Simulation summary

Formula	Space group	Theory	Remark	Enthalpy of mixing ΔH_mix from the P4/mmm end members SrAgAl6 and SrAgGa6 [meV per atom]
SrAgAlGa5	P4mm	PET-OMAD-S (machine-learned potential)	doubtful: the cell and its end members may not have kept one structure	15.67